First-principles data

Within r2SCAN, tetragonal ordered Hf0.875Zr0.125O2 (space group I-4m2) is found to have an electric field gradient (EFG) Vzz at zirconium nuclei of 5.90 ×10²¹ V/m², a Zr-site field-gradient asymmetry parameter of 0.00, a size of the Zr NMR quadrupolar coupling CQ of 25.1 MHz and a highest pure quadrupole resonance frequency of zirconium of 7.53 MHz.

tetragonal TiCu4ZnAl2 (space group I41/amd) was studied in r2SCAN, where its electric field gradient (EFG) Vzz at aluminum nuclei equals -2.08 ×10²¹ V/m², its Al-site field-gradient asymmetry parameter equals 0.83, its size of the Al NMR quadrupolar coupling CQ equals 7.37 MHz and its highest pure quadrupole resonance frequency of aluminum equals 2.01 MHz.

NiCoSnF6 (space group P312) was studied in r2SCAN+U, where its electric field gradient (EFG) Vzz at nickel nuclei equals 0.152 ×10²¹ V/m², its Ni-site field-gradient asymmetry parameter equals 0.00, its size of the Ni NMR quadrupolar coupling CQ equals 0.594 MHz, its highest pure quadrupole resonance frequency of nickel equals 0.297 MHz, its electric field gradient (EFG) Vzz at cobalt nuclei equals 9.65 ×10²¹ V/m² and its Co-site field-gradient asymmetry parameter equals 0.00.

monoclinic NbVO4 (space group C2/c) was studied in r2SCAN+U, where its electric field gradient (EFG) Vzz at niobium nuclei equals -12.1 ×10²¹ V/m², its Nb-site field-gradient asymmetry parameter equals 0.61, its size of the Nb NMR quadrupolar coupling CQ equals 93.5 MHz, its highest pure quadrupole resonance frequency of niobium equals 15.1 MHz, its electric field gradient (EFG) Vzz at vanadium nuclei equals -7.59 ×10²¹ V/m² and its V-site field-gradient asymmetry parameter equals 0.50.

Within r2SCAN+U, Sr2MnO3Cl (space group P4/nmm) is found to have an electric field gradient (EFG) Vzz at manganese nuclei of -3.86 ×10²¹ V/m², a Mn-site field-gradient asymmetry parameter of 0.00, a size of the Mn NMR quadrupolar coupling CQ of 30.8 MHz, a highest pure quadrupole resonance frequency of manganese of 9.25 MHz, an electric field gradient (EFG) Vzz at chlorine nuclei of 0.24 ×10²¹ V/m² and a Cl-site field-gradient asymmetry parameter of 0.00.

orthorhombic Y3Ni2Al9 (space group Immm) was studied in r2SCAN, where its electric field gradient (EFG) Vzz at nickel nuclei equals 1.12 ×10²¹ V/m², its Ni-site field-gradient asymmetry parameter equals 0.43, its size of the Ni NMR quadrupolar coupling CQ equals 4.40 MHz and its highest pure quadrupole resonance frequency of nickel equals 2.27 MHz.

CsTl2ZnCl5 (space group I4/mcm) was studied in r2SCAN+rVV10, where its electric field gradient (EFG) Vzz at zinc nuclei equals -1.52 ×10²¹ V/m², its Zn-site field-gradient asymmetry parameter equals 0.00, its size of the Zn NMR quadrupolar coupling CQ equals 4.50 MHz and its highest pure quadrupole resonance frequency of zinc equals 1.35 MHz.

RbSr2SbCl8 (space group P2/m) was studied in r2SCAN+rVV10, where its electric field gradient (EFG) Vzz at rubidium nuclei equals 4.24 ×10²¹ V/m², its Rb-site field-gradient asymmetry parameter equals 0.61, its size of the Rb NMR quadrupolar coupling CQ equals 13.7 MHz, its highest pure quadrupole resonance frequency of rubidium equals 7.26 MHz, its electric field gradient (EFG) Vzz at strontium nuclei equals 4.55 ×10²¹ V/m² and its Sr-site field-gradient asymmetry parameter equals 0.45.

Within r2SCAN, hexagonal BaNi6Ga4 (space group P-6m2) is found to have an electric field gradient (EFG) Vzz at barium nuclei of 5.81 ×10²¹ V/m², a Ba-site field-gradient asymmetry parameter of 0.00, a size of the Ba NMR quadrupolar coupling CQ of 33.2 MHz and a highest pure quadrupole resonance frequency of barium of 16.6 MHz.

cubic NaMgCoH6 (space group F-43m) was studied in r2SCAN, where its electric field gradient (EFG) Vzz at sodium nuclei equals 0.00 ×10²¹ V/m², its electric field gradient (EFG) Vzz at magnesium nuclei equals 0.00 ×10²¹ V/m², its electric field gradient (EFG) Vzz at cobalt nuclei equals 0.00 ×10²¹ V/m², its electric field gradient (EFG) Vzz at hydrogen nuclei equals 1.03 ×10²¹ V/m², its H-site field-gradient asymmetry parameter equals 0.05 and its size of the H NMR quadrupolar coupling CQ equals 0.071 MHz.

rhombohedral Nb2Fe3Ir (space group R-3m) was studied in r2SCAN, where its electric field gradient (EFG) Vzz at niobium nuclei equals 2.73 ×10²¹ V/m², its Nb-site field-gradient asymmetry parameter equals 0.00, its size of the Nb NMR quadrupolar coupling CQ equals 21.1 MHz, its highest pure quadrupole resonance frequency of niobium equals 3.52 MHz, its electric field gradient (EFG) Vzz at iron nuclei equals -4.83 ×10²¹ V/m² and its Fe-site field-gradient asymmetry parameter equals 0.32.

monoclinic LaInGeS4 (space group P21) was studied in r2SCAN+rVV10, where its electric field gradient (EFG) Vzz at lanthanum nuclei equals -6.62 ×10²¹ V/m², its La-site field-gradient asymmetry parameter equals 0.84, its size of the La NMR quadrupolar coupling CQ equals 33.0 MHz, its highest pure quadrupole resonance frequency of lanthanum equals 6.53 MHz, its electric field gradient (EFG) Vzz at indium nuclei equals -4.34 ×10²¹ V/m² and its In-site field-gradient asymmetry parameter equals 0.78.

tetragonal SrZnSbF (space group P4/nmm) was studied in r2SCAN, where its electric field gradient (EFG) Vzz at fluorine nuclei equals -0.48 ×10²¹ V/m² and its F-site field-gradient asymmetry parameter equals 0.00.

Within r2SCAN+rVV10, orthorhombic Sr4N2Cl5 (space group Immm) is found to have an electric field gradient (EFG) Vzz at nitrogen nuclei of -5.69 ×10²¹ V/m², a N-site field-gradient asymmetry parameter of 0.25, a size of the N NMR quadrupolar coupling CQ of 2.81 MHz and a highest pure quadrupole resonance frequency of nitrogen of 2.28 MHz.

rhombohedral BaSr2Pt7B2 (space group R-3m) was studied in r2SCAN, where its electric field gradient (EFG) Vzz at barium nuclei equals 26.8 ×10²¹ V/m², its Ba-site field-gradient asymmetry parameter equals 0.00, its size of the Ba NMR quadrupolar coupling CQ equals 153 MHz, its highest pure quadrupole resonance frequency of barium equals 76.4 MHz and its electric field gradient (EFG) Vzz at strontium nuclei equals 0.00 ×10²¹ V/m².

Within r2SCAN, trigonal Gd2CuGa3 (space group P3m1) is found to have an electric field gradient (EFG) Vzz at copper nuclei of 5.03 ×10²¹ V/m², a Cu-site field-gradient asymmetry parameter of 0.02, a size of the Cu NMR quadrupolar coupling CQ of 26.8 MHz and a highest pure quadrupole resonance frequency of copper of 13.4 MHz.